Simulation summary

Q: What does BEEF-vdW give for LiNbFePb (F-43m)?
A: The mean electron mass is 0.47 electron masses.

Task: estimate the DFT (LDA) result for C7H3BrN4 (P21) (at 1.5 GPa).
Answer: mean electron mass 3.26 electron masses

Task: estimate the DFT (r2SCAN) result for Hf2ZrN4 (Pnma).
Answer: mean electron mass 1.15 electron masses

Q: What does DFT (r2SCAN) give for wurtzite-stannite Cu2MgSiS4?
A: The mean electron mass is 0.30 electron masses.